DFT results

At the vdW-DF-C09 level, Heusler YAu2In [Fm-3m] shows a volume of the conventional unit cell (16 atoms) of 328.4 Å³.

According to DFT (PBEsol), TaMo3N4 [P-3m1, No. 164] has a unit cell volume (Z = 1) of 80.01 Å³.